Computed values

tetragonal Al₃P₂Sb (#119), (001)-plane biaxial strain: +1.6%, cell clamped out of plane by GLLB-SC (remark: doubtful) → orientationally averaged effective hole mass (harmonic average) 0.314 m₀
LiGaSSe (Pmn21) by DFT-PBE → orientationally averaged effective hole mass (harmonic average) 0.803 m₀
orthorhombic silicon diselenide, under biaxial strain of -1.5% in the (100) plane by PBEsol+D3(BJ) → orientationally averaged effective hole mass (harmonic average) 1.268 m₀
cubic K₂TaAsO₆ (#225) by DFT (LDA) (remark: doubtful) → orientationally averaged effective hole mass (harmonic average) 1.330 m₀
trigonal Al₃PAs₂ (#156) by DFT-PBEsol → orientationally averaged effective hole mass (harmonic average) 0.269 m₀, VRH shear modulus G 41.55 GPa, modulus of elasticity (Hill average) 105.6 GPa, C11 140.4 GPa, C12 49.44 GPa
Pb3SeO6 (Cmcm), at 1.5 GPa by rVV10 (remark: doubtful) → orientationally averaged effective hole mass (harmonic average) 1.898 m₀
tetragonal MgHfAs₂ (#122) by DFT-PBE (remark: doubtful) → orientationally averaged effective hole mass (harmonic average) 1.347 m₀
wurtzite Si₀.₅Ge₀.₅ by DFT-PBEsol → orientationally averaged effective hole mass (harmonic average) 0.171 m₀, VRH shear modulus G 57.14 GPa, modulus of elasticity (Hill average) 138.9 GPa, C11 167.2 GPa, C12 45.04 GPa
rock-salt barium sulfide (#225) by DFT-PBEsol → orientationally averaged effective hole mass (harmonic average) 0.547 m₀, VRH shear modulus G 26.08 GPa, modulus of elasticity (Hill average) 65.94 GPa, C11 104.8 GPa, C12 17.61 GPa
Ga2AlN3 (P3m1), +3% biaxial strain in the (0001) plane, other dimensions held by DFT-r2SCAN → orientationally averaged effective hole mass (harmonic average) 0.439 m₀, strain energy Es 29.64 meV per atom, mean in-plane stress (negative in compression) 13.61 GPa
Hf₂SnS₆, 2D sheet by GLLB-SC → orientationally averaged effective hole mass (harmonic average) 0.475 m₀
zinc-blende silver iodide by DFT-PBEsol → orientationally averaged effective hole mass (harmonic average) 0.357 m₀, VRH shear modulus G 6.48 GPa, modulus of elasticity (Hill average) 18.29 GPa, C11 39.14 GPa, C12 32.19 GPa; vs expt.: AgI (wurtzite, P63mc): shear modulus = 4.39 GPa (298 K, Hill average of measured single-crystal constants, ultrasonic pulse); AgI (β, P63mc): Young's modulus = 12 GPa
tetragonal AlB₂N₂P (#119), under biaxial strain of -2.4% in the (001) plane by DFT (LDA) → orientationally averaged effective hole mass (harmonic average) 0.348 m₀, strain energy Es 14.77 meV per atom, mean in-plane stress (negative in compression) -11.17 GPa
LiBGeO4 (I-4), +1.6% biaxial strain in the (001) plane by DFT-PBEsol (remark: doubtful) → orientationally averaged effective hole mass (harmonic average) 4.185 m₀
cubic aluminum arsenide by DFT-PBE → orientationally averaged effective hole mass (harmonic average) 0.236 m₀
antiperovskite Ca₃NSb, under biaxial strain of -2% in the (111) plane by PBE+D4 (remark: doubtful: the gap is so narrow that the bands may be inverted) → orientationally averaged effective hole mass (harmonic average) 0.124 m₀